## L10 PtZn (space group #123), in the unit cell of MnPt
HSE12 results
density of electronic states g(E) within roughly 0.4 eV on either side of the Fermi level: 0.196 states/eV per atom
frequency of the highest optical mode at Γ in the computed cell: 163.6 cm-1